DFT results

r²SCAN run on MoPd6Cu (space group P4/mmm) finished: average partial charge on molybdenum by Bader partitioning = 1.10 e, average partial charge on palladium by Bader partitioning = -0.23 e, average partial charge on copper by Bader partitioning = 0.26 e
SOGGA run on RuNiPtGa (space group F-43m) finished: electronic density of states near the Fermi level (within about 0.2 eV) = 1.437 states/eV per atom, average Fermi velocity = 1.685 10⁵ m/s
r2SCAN+rVV10 run on LaIrI (space group P-3m1) finished: imaginary part of the interband dielectric function at 0.5 eV = 0.00, imaginary part of the interband dielectric function at 0.75 eV = 2.2, imaginary part of the interband dielectric function at 1 eV = 11, imaginary part of the interband dielectric function at 1.25 eV = 15, imaginary part of the interband dielectric function at 1.5 eV = 10, imaginary part of the interband dielectric function at 2 eV = 8.4
r²SCAN run on Ag9GaS6 (space group P1) finished: atomic volume = 20 Å³/atom
r2SCAN+rVV10 run on V3S2 (space group I4/mmm) finished: slope of ln(magnetic moment) vs. ln(volume) = 2.05, bulk modulus −V(∂P/∂V) = 46.3 GPa
r2SCAN+rVV10 shifted to the HSE06 gap run on C6H7NS (space group Pc) finished: refractive index at 8° from [001] at a wavelength of 589 nm = 1.72, refractive index n_b at 589 nm = 1.90, RI at 589 nm (almost normal to the bc plane) = 2.18
r2SCAN+U run on Ga2AlVO6 (space group C2/c), T = 300 K finished: 50% thermal conductivity accumulation frequency at 100 nm grain size = 108 cm-1, 90% thermal conductivity accumulation frequency at 100 nm grain size = 279 cm-1
r²SCAN run on BaSrZn4 (space group Imm2) finished: modulus of rigidity = 10.7 GPa, Young modulus = 29.3 GPa, negative ratio of transverse to axial strain = 0.36, mass per unit volume = 5.46 g/cm^3, bulk modulus −V(∂P/∂V) = 35.1 GPa, universal anisotropy factor A_U = 1.2
r²SCAN run on CaPd5Sb3 (space group Cmcm) finished: plasma energy ħω_p = 2.71 eV, Fermi velocity v_F (rms) = 3.88 ×10⁵ m/s, ρλ = 28.4 ×10⁻¹⁶ Ω m², plasma frequency along the direction where it is lowest = 2.14 eV, largest principal plasma frequency = 3.35 eV, best-axis ρλ = 19.8 ×10⁻¹⁶ Ω m²
r2SCAN+rVV10 shifted to the HSE06 gap run on TlYI4 (space group C2/m) finished: theoretical optical absorption onset relative to E_g = 0.62 eV, direct absorption edge (α = 10 μm⁻¹) = 3.90 eV, α at 589 nm (direct transitions only) = 0.00 per μm, photovoltaic efficiency limit of a 0.5 μm film from direct optical transitions = 3.5 %
r²SCAN run on SrCaCdF6 (space group P-31c) finished: electron effective mass in the ab plane = 0.61 m₀, electron effective mass along c = 0.64 m₀
r²SCAN run on Mg2Si5O12 (space group I222) finished: static dielectric constant κ = 4